First-principles data

| Compound | Space group | Functional | Remark | Result |
|---|---|---|---|---|
| La3TiAl8 | R3m, #160 | DFT-r2SCAN | - | C11 134 GPa; C12 46.4 GPa; C13 44.4 GPa; C33 125 GPa; C44 47.3 GPa; C14 4.7 GPa |
| Sc4FeZn | C2/c, #15 | DFT-r2SCAN | elastically unstable | C11 104 GPa; C12 32.6 GPa; C13 51.8 GPa; C22 98.7 GPa; C23 52.4 GPa; C33 85.6 GPa |
| MnTiSe3 | P21/m, #11 | r2SCAN+rVV10 | - | C11 93.3 GPa; C12 26.8 GPa; C13 16.2 GPa; C22 111 GPa; C23 17.5 GPa; C33 46.7 GPa |
| La6N5S | C2/m | DFT-r2SCAN | - | C11 199 GPa; C12 77.0 GPa; C13 79.9 GPa; C22 196 GPa; C23 75.3 GPa; C33 201 GPa |
| Zr5CoBi3 | P63/mcm, #193 | DFT-r2SCAN | - | C11 187 GPa; C12 73.8 GPa; C13 56.5 GPa; C33 207 GPa; C44 52.8 GPa |
| Y4Pd3Ga16 | P4/mmm | DFT-r2SCAN | - | C11 149 GPa; C12 62.7 GPa; C13 58.1 GPa; C33 161 GPa; C44 39.5 GPa; C66 62.4 GPa |
| Ba3Lu4O9 | R3, #146 | DFT-r2SCAN | - | C11 213 GPa; C12 90.9 GPa; C13 60.0 GPa; C33 233 GPa; C44 44.4 GPa; C14 -2.8 GPa |
| C12H8CuN4O2 | P21, #4 | r2SCAN+rVV10 | - | C46 -0.9 GPa |